Computed values

At the Stillinger-Weber (force field) level, CdHgSe2 (P3m1, trigonal) shows a unit cell volume (4 atoms) of 111.7 Å³.
According to DFT-r2SCAN, IrCo2RuSi4 (Pmmm, orthorhombic) has a unit cell volume of 94.07 Å³ and a number of atoms in the cell of 8.
According to SevenNet-l3i5+D3(BJ) (machine-learned potential), C8H18N2Se4 (C2/m, monoclinic) (remark: doubtful: it relaxed to a cell whose proportions differ from the given one's by over 8%) has a unit cell volume (Z = 2) of 713.4 Å³.
According to r2SCAN+SOC, Ti10Zn8AlGa (I4/mmm) has a unit cell volume of 610.8 Å³ and a number of formula units Z of 2.
According to DFT-PBEsol, strontium orthosilicate (P2_1/m, monoclinic) has a unit cell volume (14 atoms) of 204.3 Å³ and a volume per atom of 14.59 Å³.
According to DFT-PBEsol, ThCr2Si2-type LaIr2Si2 has a unit cell volume (Z = 2) of 172.5 Å³.
According to rev-vdW-DF2, PdPbBr6 (R-3m) has a unit cell volume (hexagonal axes, Z = 3) of 778.3 Å³.
According to DFT (LDA), Ba2CaS3 (P-3m1, trigonal) has a unit cell volume of 166.5 Å³ and a number of atoms in the cell of 6.
According to DFT-HSE06, Na3WO4Cl (P4/nmm, tetragonal) has a unit cell volume (Z = 2) of 303.8 Å³.
At the PBE+D3 level, PI3 (R-3) shows a unit cell volume (hexagonal axes) of 962.2 Å³, a number of atoms in the cell of 24 and a volume per atom of 40.09 Å³.
At the DFT-PBEsol level, SrMg2Sn2 (I4/mmm, tetragonal) shows a unit cell volume (Z = 2) of 275.6 Å³.
At the MACE-MPA-0 (machine-learned potential) level, Fe2GaAs (P2_1, monoclinic) shows a unit cell volume (Z = 2) of 103.0 Å³.
According to EAM (force field), Fe7Co (Fmmm) has a unit cell volume of 374.9 Å³ and a number of atoms in the cell of 32.
At the SevenNet-0 (machine-learned potential) level, Hf2ZrGeO8 (P2/m, monoclinic) shows a unit cell volume of 145.2 Å³ and a number of atoms in the cell of 12.
According to PET-MAD-S 1.6+D3(BJ) (machine-learned potential), BaSbBiO6 (P312, trigonal) has a unit cell volume (9 atoms) of 148.4 Å³.
According to Stillinger-Weber (force field), HgZnSeTe (Pmm2, orthorhombic) has a unit cell volume of 112.0 Å³ and a number of atoms in the cell of 4.
According to MACE-MPA-0 (machine-learned potential), Zn3Sb2O8 (P2_1/c, monoclinic) has a unit cell volume (26 atoms) of 369.5 Å³.
According to DFT-PBE, CaAg3 (Pm-3m, cubic) has a unit cell volume (Z = 1) of 84.87 Å³.
According to DFT-PBEsol, Ta4MoC5 (R-3m, rhombohedral) has a unit cell volume (hexagonal axes) of 324.3 Å³ and a number of atoms in the cell of 30.
According to SevenNet-l3i5 (machine-learned potential), Mg2Pt2ZnIn (P-4m2) has a unit cell volume of 122.2 Å³ and a number of formula units Z of 1.
According to DFT (LDA), tellurium (Pm-3m, cubic) has a unit cell volume of 31.32 Å³, a number of atoms in the cell of 1 and a volume per atom of 31.32 Å³.
At the r2SCAN+rVV10 level, AuScSe2 (P6_3/mmc, hexagonal) shows a unit cell volume (8 atoms) of 204.8 Å³ and a volume per atom of 25.60 Å³.
According to r2SCAN+rVV10, K2SnTe3 (Cmce, orthorhombic) has a unit cell volume (48 atoms) of 1715 Å³.
According to MACE-MPA-0 (machine-learned potential), Ti3NbAl12 (Im-3m, cubic) has a unit cell volume (32 atoms) of 499.0 Å³.
According to DFT (LDA), InScO3 (R32) has a unit cell volume (hexagonal axes, 30 atoms) of 358.1 Å³.
According to DFT-HSE06, BeGe4O9 (P2_1/m, monoclinic) has a unit cell volume of 257.0 Å³ and a number of formula units Z of 2.
According to PET-MAD-S 1.6 (machine-learned potential), Mn5Si3-type Zr5Si3 has a unit cell volume (16 atoms) of 309.6 Å³.
According to DFT-r2SCAN, Ca3PClI2 (P4/mmm, tetragonal) has a unit cell volume of 220.4 Å³, a number of atoms in the cell of 7 and a volume per atom of 31.48 Å³.
At the BLYP level, Cs3Nb2AsSe11 (Cc, monoclinic) shows a unit cell volume (68 atoms) of 2650 Å³.
According to Stillinger-Weber (force field), CdZnS2 (R3m, rhombohedral) has a unit cell volume (hexagonal axes) of 265.9 Å³ and a number of atoms in the cell of 12.
According to DFT-r2SCAN, CoRhIrPt (P4mm, tetragonal) has a unit cell volume of 54.44 Å³, a number of atoms in the cell of 4 and a volume per atom of 13.61 Å³.
According to HSEsol, MgCd2WO6 (R3) has a unit cell volume (hexagonal axes, Z = 3) of 355.5 Å³.